C4H14N2O6P2Zn2 (P21/c); r²SCAN+rVV10; quadrupole coupling size (Zn): 11.3 MHz; highest NQR line (Zn): 3.10 MHz; field gradient Vzz (P): -0.82 ×10²¹ V/m²; field gradient's asymmetry (P): 0.71